Calculated properties

crystal  space group  functional  unit cell volume (Z = 2) [Å³]
La6CuAu  I4/mmm  DFT-r2SCAN  509.6